First-principles data

Q: What does r2SCAN+rVV10 give for K₂Si₄O₉ (space group C2, #5)?
A: The net magnetisation per formula unit is 0.00 μ_B.

Task: estimate the r2SCAN+rVV10 result for K₃LuBr₆ (potassium lutetium bromide) (space group R3̄c, #167).
Answer: net magnetisation per formula unit 0.00 μ_B

Q: What does r²SCAN give for BaSbO₃Br (space group R3̄, #148)?
A: The net magnetisation per formula unit is 0.00 μ_B.

Q: What does HSEsol give for Rb₃W₂Cl₉ (rubidium tungsten chloride) (space group P6₃/mmc, #194)?
A: The net magnetisation per formula unit is 0.00 μ_B.